Computed values

trigonal LiPdGaCl6 (P-31c) | PBEsol | unit cell volume (18 atoms): 351.8 Å³ | volume per atom: 19.54 Å³
orthorhombic CsPdTlAs2 (Imma) | r²SCAN | unit cell volume: 693.8 Å³ | number of formula units Z: 4